DFT results

We ran r2SCAN+U shifted to the HSE06 gap on CaFeF5 [#14] and found that its refractive index along the c axis at 589 nm is 1.48, its index of refraction for 589 nm light polarized perpendicular to the bc-plane is 1.50 and its index of refraction for b-polarized light (589 nm) is 1.50.
When BaBiAtO6 [#149] is calculated with r2SCAN shifted to the HSE06 gap + spin-orbit coupling, the real part of the refractive index at 589 nm with the electric field perpendicular to c is 2.38 and the refractive index along the c axis at 589 nm is 2.16.
When Y4CoSe3 [P2/c] is calculated with r2SCAN shifted to the HSE06 gap, the n(589 nm) at 9° from c is 2.62, the index of refraction for b-polarized light (589 nm) is 3.10 and the principal refractive index at 589 nm (axis close to the bc-plane normal) is 3.46.
When C7H4O3S [#14] is calculated with r2SCAN+rVV10 shifted to the HSE06 gap, the RI at 589 nm (vibration direction 25° from a) is 1.56, the index of refraction for b-polarized light (589 nm) is 1.94 and the n(589 nm) at 23° from c is 2.17.
When HfP2S7 [Fddd] is calculated with r2SCAN+rVV10 shifted to the HSE06 gap, the real part of the refractive index for E ∥ a at 589 nm is 2.40, the index of refraction for b-polarized light (589 nm) is 2.54 and the refractive index along the c axis at 589 nm is 2.65.
When Ag5BiSe4 [#12] is calculated with r2SCAN shifted to the HSE06 gap, the index of refraction for b-polarized light (589 nm) is 4.03, the n(589 nm) at 41° from c is 4.29 and the RI at 589 nm (vibration direction 27° from a) is 4.63.
When CsIn5S8 [C2/m] is calculated with r2SCAN shifted to the HSE06 gap, the RI at 589 nm (vibration direction 35° from a) is 2.70, the index of refraction for b-polarized light (589 nm) is 2.71 and the n(589 nm) at 22° from c is 2.75.
We ran r2SCAN+rVV10 shifted to the HSE06 gap on AuPSe4 [#2] and found that its RI at 589 nm (vibration direction 26° from b) is 2.77, its RI at 589 nm (vibration direction 48° from a) is 3.10 and its n(589 nm) at 41° from c is 4.25.